formula & symmetry & functional & result \\
\hline
OsBaNaH7 & P1 & r2SCAN meta-GGA & cell volume 128.0 Å³; number of formula units Z 1 \\
Zr3NbSi2Ge2 & Pm & DFT (PBE) & cell volume (8 atoms) 141.9 Å³ \\
Ti3HfN4 & Pm-3m & vdW-DF-C09 & cell volume (8 atoms) 80.02 Å³; volume per atom 10.00 Å³ \\
hcp Cd & P6_3/mmc & r2SCAN meta-GGA & cell volume 43.63 Å³; number of atoms in the cell 2 \\